Calculated properties

NaSb (space group P212121) by HSE06 -> unit-cell volume 491.5 Å³, number of formula units Z 8, volume per atom 30.72 Å³
Li2Cu5Si4O14 (space group P-1) by r2SCAN+U -> unit-cell volume 270.2 Å³, number of atoms in the cell 25
MgBe5S2Te4 (space group #156) by PBEsol+D3(BJ) -> unit-cell volume 242.4 Å³, number of atoms in the cell 12
ZnMoO4 (space group #88) by vdW-DF3-opt2 -> unit-cell volume (Z = 4) 269.5 Å³
Y3TiRu4 (space group #123) by TM -> unit-cell volume 143.8 Å³, number of formula units Z 1
TlBiS2 (space group #166) by AM05 -> unit-cell volume (hexagonal axes, Z = 3) 321.6 Å³, volume per atom 26.80 Å³
rock-salt InN (space group Fm-3m) by PET-MAD-S 1.6 (machine-learned potential) -> unit-cell volume (8 atoms) 100.7 Å³
Ba2GaSe3 (space group #28) by r2SCAN -> unit-cell volume (72 atoms) 2588 Å³
Al4As2PSb (space group I-4) by PBEsol -> unit-cell volume 378.1 Å³, number of formula units Z 2
Ag2TeI6 (space group R-3) by r2SCAN+D3(BJ) -> unit-cell volume (hexagonal axes, Z = 3) 964.4 Å³, volume per atom 35.72 Å³
Zr2NbCN2 (space group #107) by PET-OMAD-S (machine-learned potential) -> unit-cell volume (Z = 2) 139.5 Å³, volume per atom 11.63 Å³
VWO5 (space group #129) by r2SCAN+U -> unit-cell volume 181.4 Å³, number of formula units Z 2
Ge3Al5 (space group Cmmm) by r2SCAN -> unit-cell volume (Z = 2) 268.9 Å³
HgTiO3 (space group #161) by r2SCAN -> unit-cell volume (hexagonal axes, 30 atoms) 345.9 Å³
K2NiP (space group #63) by r2SCAN -> unit-cell volume (Z = 4) 406.7 Å³
Ga2Se3 (space group Cmc21) by LDA -> unit-cell volume (20 atoms) 450.5 Å³